Simulation summary

crystal, symmetry, theory, bandwidth of spin-wave excitations [meV]
rutile MoO₂, -, DFT-r2SCAN, 411
TiVRhIn, F4̄3m, DFT-r2SCAN, 231